Simulation summary

We ran rVV10 on As2OS2 [P1] (remark: doubtful) and found that its hole effective mass (harmonic mean over directions) is 0.535 m_0. When a fluorine-site vacancy in Ca2BiF [P21/c] (in the growth limit that most favours this defect) is calculated with r²SCAN+rVV10 with HSE06 band edges, the energy of defect formation with the Fermi level at the gap centre is 0.54 eV. We ran r2SCAN on SrNiAsH [P4/nmm] and found that its Ni quadrupolar coupling magnitude is 4.48 MHz, its highest-frequency Ni NQR line is 2.24 MHz, its main component V_zz of the EFG tensor at As is 2.45 ×10²¹ V/m², its η_Q(As) is 0.00, its As quadrupolar coupling magnitude is 18.4 MHz and its highest-frequency As NQR line is 9.20 MHz. When Cs2PuI5Cl [I4mm] is calculated with r²SCAN+rVV10 shifted to the HSE06 gap, the calculated onset energy in excess of the band gap E_g is 0.20 eV, the direct absorption onset at α = 10 μm⁻¹ is 1.69 eV, the α at 589 nm (direct transitions only) is 9.5 per μm and the ideal solar conversion efficiency of a 0.5 micron thick PV cell without phonon-assisted absorption is 27.8 %. When Ti7WAl24 [P4/mmm] is calculated with r2SCAN, the bulk modulus B is 121 GPa. When a Cd2HgSSe2(010) slab [Cmc21] (film thickness 11.0 Å) is calculated with HSE06, the surface electron affinity is 4.44 eV. We ran r2SCAN on HfTi2Si6 [Cmcm] and found that its bulk modulus B is 133 GPa. We ran PBEsol on BaAuRhP2 [I-4m2] and found that its E_f is -0.62 eV per atom. We ran r2SCAN on Ni21Sn2P6 [Fm-3m] and found that its electronic density of states N(E_F) with SO coupling is 0.24 per eV per atom. We ran HSE06 on NaAgCl4 [P21/c] and found that its calculated minimum vertical gap between the valence and conduction bands is 1.89 eV. When Na2LiRhH6 [P-3m1] (-0.8% (0001) biaxial strain) is calculated with HSE06, the lowest q = 0 optical phonon frequency ν_opt (minus sign if imaginary) is 134.7 1/cm. When the 155Gd Mössbauer spectrum of GdRuB2 [Pnma] is calculated with r2SCAN, the isomer shift δ at the Gd site referred to a source embedded in SmPd3 is 0.34 mm/s, the gadolinium nuclear quadrupole coupling e²Qq is 4.47 mm/s, the main component V_zz of the EFG tensor at Gd is 10.1 ×10²¹ V/m² and the η_Q(Gd) is 0.49. We ran r²SCAN+U on AgNiAuO4 [Imma] and found that its avg. on-site spring constant k of Ag is 81 N/m, its avg. on-site spring constant k of Ni is 209 N/m, its avg. on-site spring constant k of Au is 579 N/m and its avg. on-site spring constant k of O is 170 N/m. We ran r2SCAN on ZrTiNb [C2/m] and found that its zirconium 4d density of states at the Fermi energy per eV per zirconium atom is 0.96, its titanium 3d density of states at the Fermi energy per eV per titanium atom is 1.09 and its niobium 4d density of states at the Fermi energy per eV per niobium atom is 0.91. When the (110) surface of Pr9Ga4 [I4/m] (ending in half a plane of Ga over Pr) is calculated with r2SCAN, the work function Φ is 3.13 eV. When PuFe2Si2 [C2/m] is calculated with r2SCAN, the maximum ρλ over the transport axes is 24.1 ×10⁻¹⁶ Ω m². We ran r2SCAN on Ta2NiS5 [Cmcm] and found that its E_f is -1.07 eV per atom. When C10H14B2Cl4N2O4Pt [P-1] is calculated with r²SCAN+rVV10 shifted to the HSE06 gap, the direct absorption onset at α = 1 μm⁻¹ is 3.69 eV, the calculated onset energy in excess of the band gap E_g is 0.13 eV, the direct absorption onset at α = 10 μm⁻¹ is 4.98 eV, the α at 589 nm (direct transitions only) is 0.00 per μm and the ideal solar conversion efficiency of a 0.5 micron thick PV cell without phonon-assisted absorption is 0.6 %. We ran HSE06 on Ba3Mg5Ge4 [P-43m] and found that its calculated band gap E_g is 0.00 eV. We ran HSE06, corrected for spin-orbit coupling on ferroelectric Sn2P2S6 (remark: it relaxed far from the starting structure) and found that its calculated band gap E_g is 2.89 eV. We ran PBEsol on ScZr2Rh4Zn [R-3m] and found that its E_f is -0.83 eV per atom. When holes in Li2MgSi [P-43m] is calculated with r²SCAN with spin–orbit coupling (remark: The undoped crystal's own electrons and holes change the coefficient by 10 μV/K or more up to 10¹⁹ per cm³ at 600 K and up to 10²⁰ at 900 K, and the second set's often at heavier doping and lower temperature too. Those values hang on the gap, and on giving electrons and holes the same relaxation time. r2SCAN usually makes a gap too narrow. HSE06 gives these bands a gap of 0.49 eV), the maximum S²σ/τ at 300 K is 37 ×10¹⁰ W/(m K² s), the maximum S²σ/τ at 600 K is 77 ×10¹⁰ W/(m K² s) and the maximum S²σ/τ at 900 K is 120 ×10¹⁰ W/(m K² s). When ScAlN2 [P-4m2] is calculated with LC-ωPBE, the calculated smallest valence-to-conduction band gap at the same k-point is 9.489 eV. We ran r²SCAN+U+rVV10 and HSE06 on Fe(NH3)2C2O4 [C2/c] and found that its high-frequency dielectric constant ε_∞ is 2.38, its lattice contribution to the static dielectric constant is 1.65, its refractive index is 1.54, its birefringence Δn is 0.106, its reflectance in the transparent region below the gap is 0.046 and its electronic part of the polarisability (α_el) is 11.6 Å³ per formula unit.